tetragonal CaO₂(001)/cubic Ca₃PN(100) interface
functional: r²SCAN+rVV10 with HSE06 band edges
valence band lineup (CaO₂ measured from Ca₃PN): -2.39 eV
conduction band lineup (CaO₂ measured from Ca₃PN): 1.10 eV

ordered Hf₀.₇₅Ti₀.₂₅Ir₃ (P4/mmm)
functional: DFT-r2SCAN
Fermi-level DOS projected onto Hf 5d orbitals (per eV per Hf atom): 0.26
Fermi-level DOS projected onto Ti 3d orbitals (per eV per Ti atom): 0.41
Fermi-level DOS projected onto Ir 5d orbitals (per eV per Ir atom): 0.67

hemimorphite (Zn₄Si₂O₇(OH)₂·H₂O)
functional: DFT-r2SCAN
nearest-neighbour bond length d(H–O): 0.97 angstrom
nearest-neighbour bond length d(Si–O): 1.62 angstrom
nearest-neighbour bond length d(Zn–O): 1.94 angstrom

In4 La5 Pd1 (P4/mmm)
functional: DFT-r2SCAN
occupation n_5d per La atom: 2.1
mean energy of the filled lanthanum 5d states measured from the Fermi level: -1.77 eV
occupation n_4f per La atom: 0.1
mean energy of the filled lanthanum 4f states measured from the Fermi level: -1.24 eV
occupation n_4d per Pd atom: 9.2
mean energy of the filled palladium 4d states measured from the Fermi level: -3.25 eV

CaSn4 (Cmcm)
functional: DFT-r2SCAN
C_abs/V of a small sphere in water (400–700 nm): 11 μm²/μm³
C_abs/V of a small sphere in water (700–1350 nm): 2.4 μm²/μm³

Nb1 O4 Ru1 (I4₁md)
functional: DFT-r2SCAN
B0: 249 GPa

Y2PtPd3 (R-3m)
functional: DFT-HSE06
DOS near EF (about ±0.2 eV): 0.369 states/eV per atom

ordered YGa₁.₅Al₀.₅ (Cm)
functional: DFT-r2SCAN
Fermi-level density of states: 0.50 per eV per atom

C3H5BrN2O (P21/c)
functional: r²SCAN+rVV10
single-crystal elastic constant C11: 18.1 GPa
single-crystal elastic constant C12: 10.6 GPa
single-crystal elastic constant C13: 15.2 GPa
single-crystal elastic constant C22: 21.3 GPa
single-crystal elastic constant C23: 13.7 GPa
single-crystal elastic constant C33: 25.6 GPa

Al1 Cu1 Ni1 Zr1 (P6̄m2)
functional: PET-OMat-S (machine-learned potential)
minimum optical phonon frequency ω_min at the Γ point (imaginary modes negative): 112.4 1/cm

Ag2 Pb1 Se3 (Cmc2₁)
functional: r²SCAN+rVV10
cell volume per atom: 28 Å³/atom

double perovskite LiBa₂ReO₆, at a temperature of 300 K
functional: DFT-r2SCAN
lattice heat conductivity: 2.8 W/m·K
monoisotopic lattice thermal conductivity: 2.8 W/m·K
phonon thermal conductivity κph in grains of size 100 nm: 2.4 W/m·K
phonon thermal diffusivity Dph: 1.1 mm²/s
constant-volume heat capacity: 2.47 MJ/(m³ K)
heat-capacity-weighted anharmonic linewidth-to-frequency ratio in percent: 4.2

C₁₃H₁₁BrO₅ (P1̄)
functional: DFT-HSE06
calculated Eg^dir: 3.31 eV
calculated band gap in the presence of spin-orbit coupling: 3.31 eV

Mn1 Ru1 Si1 V1 (F4̄3m)
functional: DFT-r2SCAN
unscreened Drude plasma frequency ħω_p: 1.99 eV
lowest plasmon energy: 10.36 eV
interband threshold energy Eib: 0.85 eV
solar absorptance of an opaque sample: 41 %
light transmittance τv of a 10 nm layer: 7 %
mean ε2 over 800–2500 nm (interband only, no Drude term): 5.3

AlNbO4 (Pnc2), +1.6% uniaxial strain along [100]
functional: SevenNet-0 (machine-learned potential)
remark: without LO-TO splitting
ω_max(Γ): 823 1/cm

Mg1 O5 Pd1 Sr2 (Immm)
functional: PET-MAD-S 1.6 (machine-learned potential)
cell volume per atom: 14 Å³/atom

Ca1 Mg6 Sc1 (P6̄m2)
functional: DFT-r2SCAN
nearest-neighbour spacing d(Mg–Mg): 3.17 angstrom
nearest-neighbour bond length d(Sc–Mg): 3.22 angstrom
nearest-neighbour bond length d(Ca–Mg): 3.27 angstrom

TbIr2Ge2 (P4/nmm)
functional: DFT-r2SCAN
real permittivity ε′ at 633 nm: -1.1
Im(ε) at 633 nm: 16

Co9 Hf2 Y1 (R3̄m)
functional: DFT-r2SCAN
Fermi-level density of states: 1.09 per eV per atom

B2 Ca1 Co3 (P6/mmm)
functional: DFT-r2SCAN
ρ × λ (worst axis): 22.2 ×10⁻¹⁶ Ω m²

Ru1 Se2 (Pa3̄)
functional: DFT-HSE06
high-frequency dielectric constant ε∞: 13.3
n: 3.65
Δn: 0.000
reflectivity below the band gap: 0.325
electronic polarizability: 10.2 Å³ per formula unit

C₁₅H₁₂N₆O₃Zn (P1̄)
functional: DFT-HSE06
calculated Eg (monolayer): 3.96 eV

Hf3 Mn2 Pd1 (P4/mmm)
functional: WC
remark: doubtful: the average over energy may be far from the value at the Fermi level itself, and can even change the other way
DOS near EF (about ±0.2 eV): 0.554 states/eV per atom

NiCu (Cm)
functional: DFT-r2SCAN
Fermi-level DOS projected onto Ni 3d orbitals (per eV per Ni atom): 1.23
Fermi-level DOS projected onto Cu 3d orbitals (per eV per Cu atom): 0.15

Al1 Pt2 (Pnma), at a temperature of 300 K
functional: DFT-r2SCAN
median heat-carrier MFP: 13 nm
median heat-carrier speed: 1.8 km s⁻¹
median τph (heat carriers): 6.8 ps

Au1 S3 Sb1 (C2/m)
functional: r²SCAN+rVV10
E_f: -0.1 eV atom⁻¹

Br6 Cl3 Cs3 Sb2 (P3̄m1)
functional: r²SCAN+rVV10
B0: 18 GPa

Ca1 O7 P2 Pd1 (Imma), point defect Li_Ca
functional: r²SCAN with HSE06 band edges
transition level ε(0/−1) measured from the VBM: 0.14 eV
transition level ε(0/−1) measured down from the CBM: 2.23 eV

Ge1 In2 Ir2 Rh1 Y3 (Amm2)
functional: DFT-r2SCAN
germanium electric field gradient (Vzz): -4.28 ×10²¹ V/m²
quadrupole asymmetry parameter for germanium: 0.76
absolute value of eQV_zz/h at the germanium nucleus: 20.3 MHz
position of the highest-frequency peak in the germanium NQR spectrum: 3.22 MHz

LuAu4 (I4/m)
functional: DFT-r2SCAN
EPC constant λ: 0.26
relative contribution of the three lowest phonon branches to λ: 35 %
superconducting critical temperature Tc: 0.00 K
anisotropic Tc: 0.00 K
Sommerfeld constant γ including the electron-phonon factor (1 + λ): 4.0 mJ/(K² mol of formula units)
spin-summed density of states at the Fermi energy: 0.27 per eV per atom

Ba1 Cr2 O8 Tl2 (R3̄m), neutral point defect Vac_Tl, periodic cell with 26 atoms
functional: DFT-r2SCAN
remark: doubtful
net spin magnetic moment per cell: 0.125 μ_B
maximum local spin moment: 0.036 μ_B

S4 Y3 (Cmmm)
functional: DFT-r2SCAN
E_f: -2.4 eV atom⁻¹